SCAN gives YTaN2O (Fmm2, No. 42) a volume per atom of 12.4 Å³ per atom.
r2SCAN predicts that Sr2Pd6SnP (R-3m, No. 166) has a DOS at the Fermi level of 0.46 per eV per atom.
r2SCAN predicts that Nb6NiAl2 (P-62m, No. 189) has an average interband ε₂ between 800 and 2500 nm of 44.
r2SCAN+rVV10 gives Pm-3n W(111) on P-3m1 BaMg2Sb2(0001) a shortest interatomic distance across the interface of 2.70 angstrom and a dipole-induced potential shift at the interface of 1.37 eV.